Calculated properties

| Formula | Space group | System | Functional | Result |
|---|---|---|---|---|
| Ca$_5$Au$_4$Ge | No. 123 | - | DFT-r2SCAN | mean Bader charge (Ca) 1.38 e; mean Bader charge (Au) -1.37 e; mean Bader charge (Ge) -1.43 e |
| ZrSnS$_3$ | No. 62 | Sn on the Zr site (Sn$_{\mathrm{Zr}}$), in the growth environment that most promotes this defect | r²SCAN+rVV10 with HSE06 band edges | formation energy with Fermi level at valence band top (charge +2) 1.20 eV; formation energy with Fermi level at valence band top (charge 0) 0.33 eV; formation energy with Fermi level at valence band top (charge -1) 1.56 eV; formation energy with Fermi level at valence band top (charge -2) 2.88 eV |
| SbAsO$_3$ | No. 14 | - | r²SCAN+rVV10 | layer electron affinity 1.78 eV; layer thickness between outermost nuclei 4.13 Å; layer spacing in the crystal 6.50 Å; shortest contact between layers 3.18 Å |
| A15 Nb$_3$Si | - | (110) surface, terminated by a half-occupied layer of Si, with Nb beneath | DFT-r2SCAN | work function 4.17 eV |
| C$_8$H$_{12}$N$_6$O$_6$ | No. 14 | - | r²SCAN+SOC | r2SCAN gap with the coupling 1.11 eV |
| BN | No. 187 | - | r²SCAN+rVV10 | exfoliation energy 22.1 meV/Å²; exfoliation energy 60 meV/atom; layer ionisation energy 6.04 eV; layer electron affinity 0.84 eV |
| LaZnAl11O19 | P63mc | - | DFT-r2SCAN | highest phonon frequency 882 cm-1; mean phonon frequency 474 cm-1; Debye temperature of the mean phonon frequency 908 K; widest phonon gap 12 cm-1; zero point energy 88.1 meV/atom; isochoric specific heat at 298 K 0.648 J/(g K) |
| BeCdSe$_2$ | No. 8 | 1 GPa | DFT-PBEsol | volume 21.5 Å³ per atom |
| Sc$_3$V$_3$Ru$_{10}$B$_4$ | No. 38 | - | DFT-r2SCAN | volume 12.8 Å³ per atom |
| CaSn(SO$_4$)$_2$ | No. 164 | - | DFT-r2SCAN | field gradient Vzz (Ca) -3.58 ×10²¹ V/m²; field gradient's asymmetry (Ca) 0.00; quadrupole coupling size (Ca) 3.53 MHz; highest NQR line (Ca) 0.757 MHz; field gradient Vzz (Sn) -3.74 ×10²¹ V/m²; field gradient's asymmetry (Sn) 0.00 |
| Si$_5$CGe$_4$ | No. 119 | 6 GPa | HSE12s | density of states within about 0.2 eV of the Fermi level 0.018 states/eV per atom |
| CoPt$_2$Ni$_3$ | No. 164 | (10-10) surface, 9.1 Å thick layer | DFT (LDA) | computed band gap 0.00 eV |
| BiCr2GeO8 | Cmmm | - | r²SCAN+U | colour CIELAB (L*) 51; colour CIELAB (a*) -1; colour CIELAB (b*) -2; colour CIELAB (C*) 3 |
| BiIn$_3$S$_6$ | No. 11 | - | r²SCAN+SOC | valence spin splitting 0.00 meV; valence spin splitting coefficient α 0.00 eV Å; conduction spin splitting 0.00 meV; conduction spin splitting coefficient α 0.00 eV Å |
| Cr$_2$MnCo | No. 99 | - | DFT-r2SCAN | quadrupole coupling size (Co) 9.45 MHz; highest NQR line (Co) 2.03 MHz |
| Ag$_5$Ga$_4$Sn | No. 12 | - | DFT-r2SCAN | width of hyperbolic range 0.00 eV; mean interband ε2 from 800 to 2500 nm 87 |
| C12H18Cl2N2PdS | P-1 | - | r²SCAN+rVV10 | energy above hull 198 meV/atom; cohesive energy 4.44 eV/atom; density 1.86 g/cm³ |
| BaAlGeH | No. 156 | - | DFT-r2SCAN | mean phonon frequency (Ba) 90 cm-1; mean phonon frequency (Al) 270 cm-1; mean phonon frequency (Ge) 145 cm-1; mean phonon frequency (H) 1018 cm-1 |
| Sr$_3$Ag$_4$Si$_4$ | No. 71 | - | DFT-r2SCAN | interband ε2 (0.5 eV) 42; interband ε2 (0.75 eV) 35; interband ε2 (1 eV) 17; interband ε2 (1.25 eV) 14; interband ε2 (1.5 eV) 9.8; interband ε2 (2 eV) 8.2 |
| Ba6P3O | Cmc21 | - | r²SCAN+rVV10 | mean Bader basin volume (Ba) 32.9 Å³; mean Bader basin volume (P) 46.4 Å³; mean Bader basin volume (O) 21.1 Å³ |
| P4/mmm TiAlN2(001) [rock salt (100)] on Cmcm CaTi2O4(001) | - | - | r²SCAN+rVV10 | work of separation 2.27 J/m²; shortest distance across 1.80 Å; contact potential -0.13 eV |
| BaScMgPt2 | I-4m2 | - | DFT-r2SCAN | elastic constant (C11) 106 GPa; elastic constant (C12) 52.6 GPa; elastic constant (C13) 58.4 GPa; elastic constant (C33) 105 GPa; elastic constant (C44) 23.0 GPa; elastic constant (C66) 40.7 GPa |
| BaIr4In6 | I-42m | - | DFT-r2SCAN | plasma frequency 2.08 eV; rms Fermi velocity 2.45 ×10⁵ m/s; resistivity times mean free path 30.8 ×10⁻¹⁶ Ω m²; lowest plasma frequency 1.97 eV; highest plasma frequency 2.29 eV; resistivity times mean free path along best axis 25.5 ×10⁻¹⁶ Ω m² |
| YbO(OH) | P21/m | - | DFT-r2SCAN | elastic constant (C46) 12.9 GPa |